DFT results

[PW91] SrHgPI in Pmm2: conventional cell volume (Z = 1) = 138.1 Å³